## ZrTa2C2 (Immm)
PET-OMAD-S (machine-learned potential) results
unit-cell volume: 136.2 Å³
number of atoms in the cell: 10
volume per atom: 13.62 Å³